Q: What does r2SCAN+D4 give for Pt₂Ag₅H₄ (Cmmm, no. 65)?
A: The volume of the conventional unit cell (Z = 2) is 275.2 Å³ and the volume per atom is 12.51 Å³.

Q: What does PET-MAD-S 1.6 (machine-learned potential) give for Na₈Tl₂Cl₇FBr₂ (Pm, no. 6)?
A: The volume of the conventional unit cell (20 atoms) is 475.0 Å³.

Q: What does r2SCAN+rVV10 give for RbGeBr₃ (Pna2₁, no. 33)?
A: The volume of the conventional unit cell (20 atoms) is 677.4 Å³.

Task: estimate the PW91 result for vacancy-ordered double perovskite Cs₂WCl₆.
Answer: volume of the conventional unit cell 1172 Å³ and number of atoms in the cell 36

Q: What does optB88-vdW give for Sb₂Se₂Te (R-3m, no. 166)?
A: The volume of the conventional unit cell (hexagonal axes) is 442.5 Å³, the number of atoms in the cell is 15 and the volume per atom is 29.50 Å³.

Q: What does DFT-PBEsol give for RuAsTe (P2₁/c, no. 14)?
A: The volume of the conventional unit cell is 233.5 Å³, the number of atoms in the cell is 12 and the volume per atom is 19.46 Å³.

Task: estimate the DFT-r2SCAN result for Mg2Pt2Al (C2/c).
Answer: volume of the conventional unit cell 352.6 Å³, number of atoms in the cell 20 and volume per atom 17.63 Å³

Q: What does DFT-r2SCAN give for CaLaCu₂As₂ (P-3m1, no. 164)?
A: The volume of the conventional unit cell (Z = 1) is 124.2 Å³.